First-principles data

YCu9Sn2 [P4/mbm] was studied in r2SCAN, where its N(E_F) with SOC equals 0.21 per eV per atom.

Gd₃Ta₂N₆ [I4/mmm] was studied in r2SCAN, where its N(E_F) with SOC equals 0.12 per eV per atom.

Within r2SCAN, ScZrPTe [R3m] is found to have a N(E_F) with SOC of 0.18 per eV per atom.

Within r2SCAN, RhIr₂Si₂ [P3̄m1] is found to have a N(E_F) with SOC of 0.19 per eV per atom and a cohesion energy calculated with SO coupling of 6.20 eV atom⁻¹.

Within r2SCAN, Sr3Pt4Ga2 [C2/m] is found to have a N(E_F) with SOC of 0.36 per eV per atom.

Within r2SCAN, Ti₃Ir₂Cu [Cmmm] is found to have a N(E_F) with SOC of 0.49 per eV per atom and a cohesion energy calculated with SO coupling of 5.80 eV atom⁻¹.

Pt₅Cu₄Al [P4/mmm] was studied in r2SCAN, where its N(E_F) with SOC equals 0.45 per eV per atom and its cohesion energy calculated with SO coupling equals 4.84 eV atom⁻¹.

Within r2SCAN, Co₃RuSb₁₂ [R3̄] is found to have a N(E_F) with SOC of 0.51 per eV per atom.

Na₂AuSn₃ [P6₃/mmc] was studied in r2SCAN, where its N(E_F) with SOC equals 0.16 per eV per atom.

Within r2SCAN+rVV10, La₄AuPTe₂ [P2/m] is found to have a N(E_F) with SOC of 0.76 per eV per atom.

Within r2SCAN, Y2PdPt4Ga3 [P-4m2] is found to have a N(E_F) with SOC of 0.39 per eV per atom.

Pt₈Cu₃B₂ [C2/m] was studied in r2SCAN, where its N(E_F) with SOC equals 0.42 per eV per atom and its cohesion energy calculated with SO coupling equals 5.13 eV atom⁻¹.

Cu₂HgSnTe₂S₂ [C2] was studied in r2SCAN+rVV10, where its N(E_F) with SOC equals 0.001 per eV per atom.

Within r2SCAN, Ir₆Ga₅Al [Immm] is found to have a N(E_F) with SOC of 0.26 per eV per atom.

Within r2SCAN, Hf3NiRhAuAl3 [P-6] is found to have a N(E_F) with SOC of 0.22 per eV per atom.

TiNi2Ir [P4/mmm] was studied in r2SCAN, where its N(E_F) with SOC equals 0.54 per eV per atom and its cohesion energy calculated with SO coupling equals 5.63 eV atom⁻¹.

CuAu₂Zn [I4̄m2] was studied in r2SCAN, where its N(E_F) with SOC equals 0.29 per eV per atom.

Y₈CuTe₄Se₃ [R3̄m] was studied in r2SCAN+rVV10, where its N(E_F) with SOC equals 0.55 per eV per atom.

Within r2SCAN, Ir₂CuSi [Fm3̄m] is found to have a N(E_F) with SOC of 0.31 per eV per atom and a cohesion energy calculated with SO coupling of 5.66 eV atom⁻¹.

hexagonal close-packed tin was studied in r2SCAN, where its N(E_F) with SOC equals 0.48 per eV per atom.

WMo [P2₁/m] was studied in r2SCAN, where its N(E_F) with SOC equals 0.45 per eV per atom.

MgTi3Ir4 [R-3m] was studied in r2SCAN, where its N(E_F) with SOC equals 0.79 per eV per atom and its cohesion energy calculated with SO coupling equals 5.99 eV atom⁻¹.

Within r2SCAN, HfZnGa [C2/m] is found to have a N(E_F) with SOC of 0.32 per eV per atom.

HfTaMn₄ [P3̄m1] was studied in r2SCAN, where its N(E_F) with SOC equals 0.64 per eV per atom and its cohesion energy calculated with SO coupling equals 4.55 eV atom⁻¹.